Simulation summary

Within HSEsol, PbCoRuO6 in P312 is found to have a magnetic moment of 0.1 μB/atom.
Within HSE06, FeAlAg2Cl6I2 in P1 (2 + 2 superlattice) is found to have a volume of 35 Å³/atom.
The dilute limit of Ge doping in C40 tantalum disilicide in P6_222 was studied in r²SCAN (remark: it replaces Si), where its heat of solution at saturation equals 0.29 eV and its change of volume equals 2.3 Å³ per solute atom.
BaAu2ZnSn in I-4m2 was studied in r²SCAN, where its colour CIELAB (L*) equals 83, its colour CIELAB (a*) equals 1, its colour CIELAB (b*) equals -2 and its colour CIELAB (C*) equals 2.
Within r²SCAN+rVV10 with HSE06 band edges, Si on Al's site in Mg2Al2Se5 in P-3m1 is found to have a unpaired electrons (charge +1) of 0.00, a unpaired electrons (charge 0) of 1 and a unpaired electrons (charge -1) of 0.00.
In4NAs3 in Pmm2 (+1.5% biaxial strain in the (001) plane) was studied in r²SCAN, where its calculated band gap equals 0.0 eV.
BiIn2Se in R-3m was studied in optB86b-vdW, where its volume equals 28 Å³/atom.
alpha-tantalum hemicarbide (+1.2% shear strain between [11-20] and [1-100]) was studied in PBEsol, where its density of states within about 0.2 eV of the Fermi level equals 0.242 states/eV per atom, its energy relative to the unstrained cell equals 1.040 meV/atom and its shear stress equals 1.982 GPa.
Within r²SCAN, Rh2MnV in P4/mmm is found to have a shear modulus of 74.8 GPa, a Young's modulus of 197 GPa, a Poisson ratio of 0.32, a density of 9.49 g/cm³, a hydrostatic bulk modulus of 173 GPa and a universal anisotropy index of 1.1.
MnMoTaGe in F-43m was studied in r²SCAN, where its magnetic moment equals 0.5 μB/atom.
Within SevenNet-l3i5 (machine-learned potential), W2LuYN6 in C2/c is found to have a shear modulus (Hill average) of 37.20 GPa, a Young's modulus (Hill average) of 99.35 GPa, a highest zone-centre vibration of the computed cell of 950.3 cm⁻¹, an energy of mixing from YWN3 and LuWN3 in the C2/c structure of 7.142 meV/atom, a Poisson's ratio (Hill average) of 0.336 and a longitudinal speed of sound in a polycrystal of 4.457 km/s.
Within r²SCAN, a neutral Ca-site vacancy (VCa) (9-fold site) in Pt2Ca3Ge3 in P2_1/m (32-atom cell) is found to have a density of states within about 0.4 eV of the Fermi level of 0.472 states/eV per atom.
Within PBEsol, RuIrMoW in Pmmm is found to have a resistivity at 300 K of 10 μΩ cm.
ZnSr2SbAs in Cmc2_1 was studied in r²SCAN+rVV10 and r²SCAN, where its largest shear thickness coupling k2 equals 1.6 %, its largest clamped film e31f equals 0.43 C/m² and its largest harvesting figure equals 1.2 GPa.
Within r²SCAN, Ru2MnTi in P4/mmm is found to have a quadrupole coupling size (Mn) of 1.11 MHz, a highest NQR line (Mn) of 0.334 MHz, a field gradient Vzz (Ru) of -2.77 ×10²¹ V/m², a field gradient's asymmetry (Ru) of 0.28, a quadrupole coupling size (Ru) of 30.8 MHz and a highest NQR line (Ru) of 9.10 MHz.
Interstitial O in anti-Ruddlesden-Popper Ca4Sb2O in I4/mmm (in the growth that favours it most) was studied in r²SCAN+rVV10 with HSE06 band edges (remark: further charges may be stable), where its formation energy with Fermi level at valence band top (charge 0) equals 1.84 eV and its formation energy with Fermi level at valence band top (charge -2) equals 3.43 eV.
RhLaGeSi2 in I4mm was studied in r²SCAN, where its nearest neighbours (Rh–Si) equals 2.37 Å, its nearest neighbours (Rh–Ge) equals 2.47 Å and its nearest neighbours (La–Ge) equals 3.16 Å.
Ag3Er2CsTe5 in Cmcm (at 300 K) was studied in r²SCAN+rVV10, where its lattice thermal conductivity within one 100 nm grain (a) equals 0.72 W/(m K), its lattice thermal conductivity within one 100 nm grain (b) equals 0.43 W/(m K) and its lattice thermal conductivity within one 100 nm grain (c) equals 0.54 W/(m K).
In7Te10 in R32 (at 3 GPa) was studied in r²SCAN, where its hole mass (harmonic mean over directions) equals 1.668 m_e.
AlB2-type VB2 in P6/mmm (+3% shear strain between [0001] and [1-100]) was studied in r²SCAN, where its lowest optical phonon at the zone centre (negative if imaginary) equals 450.5 cm⁻¹.
Zr5Ge3 in P6_3/mcm was studied in r²SCAN+rVV10, with faces that a learned potential relaxed and DFT didn't, where its formation energy of a 5 nm particle, from slabs that a learned potential relaxed and DFT didn't equals -0.577 eV per atom.
Within r²SCAN, InRuZr2 in P4/mmm (at 8 GPa) is found to have a volume of 19 Å³/atom.
Within r²SCAN+U, Ni2SiO4 in Fd-3m is found to have a mean linear thermal expansion (1000 K) of 8.0 ppm/K and a mean linear thermal expansion (1300 K) of 8.1 ppm/K.
Within r²SCAN+rVV10 with HSE06 band edges, Fe on W's site in W7MoSe16 in P-6m2 (site 3k at 0.83 0.17 0.5, in the growth that favours it most) is found to have a formation energy with Fermi level at valence band top (charge +2) of 1.75 eV, a formation energy with Fermi level at valence band top (charge +1) of 1.46 eV, a formation energy with Fermi level at valence band top (charge 0) of 1.67 eV, a formation energy with Fermi level at valence band top (charge -1) of 2.55 eV, a formation energy with Fermi level at valence band top (charge -2) of 3.76 eV and a formation energy with Fermi level at valence band top (charge -3) of 5.27 eV.